Simulation summary

1. Si$_{3}$Ti$_{2}$Y$_{2}$ (space group R$\bar{3}$m, no. 166): r²SCAN ΔE$_{f}$ -0.53 eV per atom
2. In$_{2}$MnO$_{6}$Sn (space group R$\bar{3}$, no. 148): r2SCAN+U ΔE$_{f}$ -1.87 eV per atom
3. CeNi$_{2}$Sn$_{2}$ (space group I4/mmm, no. 139): r²SCAN ΔE$_{f}$ -0.48 eV per atom
4. Eu$_{2}$InNbO$_{6}$ (space group P2$_{1}$/c, no. 14): r²SCAN ΔE$_{f}$ -2.88 eV per atom
5. GaPdZr (space group P6$_{3}$/mmc, no. 194): PBEsol ΔE$_{f}$ -0.79 eV per atom
6. cubic BaO$_{3}$Sn (space group Pm$\bar{3}$m, no. 221): r²SCAN ΔE$_{f}$ -2.46 eV per atom
7. NTa$_{2}$Zr (space group P4/nmm, no. 129): HSE06 ΔE$_{f}$ -0.92 eV per atom
8. As$_{4}$Rh (space group P1, no. 1): r2SCAN+rVV10 ΔE$_{f}$ -0.34 eV per atom
9. GeO$_{4}$Zn$_{2}$ (space group R$\bar{3}$, no. 148): rev-vdW-DF2 ΔE$_{f}$ -1.66 eV per atom
10. Ti2InGa (space group P4/mmm): HSE06 (remark: doubtful: it includes the strain energy of another functional's geometry) ΔE$_{f}$ -0.39 eV per atom
11. AuSc$_{2}$ (space group Pnma, no. 62): r²SCAN ΔE$_{f}$ -0.71 eV per atom
12. LaNiSn$_{3}$ (space group Cmmm, no. 65): r²SCAN ΔE$_{f}$ -0.59 eV per atom
13. BiSbSc$_{2}$ (space group Pbcm, no. 57): rev-vdW-DF2 (remark: doubtful: it includes the strain energy of another functional's geometry) ΔE$_{f}$ -0.85 eV per atom
14. BTaW (space group C2/m, no. 12), NSP calculation: r²SCAN ΔE$_{f}$ -0.46 eV per atom
15. LaPt2GeSb (space group P21/m): r²SCAN ΔE$_{f}$ -1.04 eV per atom
16. full-Heusler AlMn$_{2}$V: BEEF-vdW ΔE$_{f}$ -0.33 eV per atom
17. NbSe$_{8}$TaY$_{2}$ (space group C2, no. 5): HSE06 ΔE$_{f}$ -1.26 eV per atom
18. Ag$_{4}$Si$_{3}$Sr$_{2}$ (space group I$\bar{4}$m2, no. 119): LAK (remark: doubtful: it includes the strain energy of another functional's geometry) ΔE$_{f}$ -0.13 eV per atom
19. Ag$_{2}$MgS$_{4}$Sn (space group P$\bar{4}$2m, no. 111): r2SCAN+D3(BJ) ΔE$_{f}$ -0.69 eV per atom
20. ScAgCuIn (space group F-43m): SG4 ΔE$_{f}$ -0.32 eV per atom
21. CdMg$_{2}$O$_{4}$Zn (space group P$\bar{4}$m2, no. 115): PBEsol ΔE$_{f}$ -1.94 eV per atom
22. Hf$_{2}$O$_{3}$Se (space group P2$_{1}$/m, no. 11): r2SCAN+rVV10 ΔE$_{f}$ -3.21 eV per atom
23. BFeNi (space group Pnma, no. 62): r²SCAN ΔE$_{f}$ -0.26 eV per atom
24. O$_{8}$ScTa$_{2}$V (space group P2, no. 3): mBEEF (remark: doubtful: it includes the strain energy of another functional's geometry) ΔE$_{f}$ -3.17 eV per atom
25. BFeO$_{4}$Sr (space group Pnma, no. 62): r2SCAN+U+rVV10 ΔE$_{f}$ -2.57 eV per atom
26. Ga$_{2}$TiZr$_{3}$ (space group Fmm2, no. 42): HSE06 (remark: doubtful: it includes the strain energy of another functional's geometry) ΔE$_{f}$ -0.45 eV per atom
27. Al$_{3}$LaTe$_{6}$ (space group P4/ncc, no. 130): r2SCAN+rVV10 ΔE$_{f}$ -0.85 eV per atom
28. Ta4CuAg3Al4 (space group P2/m): MACE-MPA-0 (machine-learned potential) ΔE$_{f}$ -0.04 eV per atom
29. Hf4Fe4Si7 (space group I4/mmm): r²SCAN ΔE$_{f}$ -0.64 eV per atom
30. OPtTi$_{2}$Zr (space group I4/mcm, no. 140): LDA (remark: doubtful: it includes the strain energy of another functional's geometry) ΔE$_{f}$ -1.73 eV per atom
31. Fe6Be2N (space group Fm-3m): r²SCAN ΔE$_{f}$ 0.01 eV per atom
32. Ca6SnSe2S6 (space group Fm-3m): r²SCAN ΔE$_{f}$ -2.02 eV per atom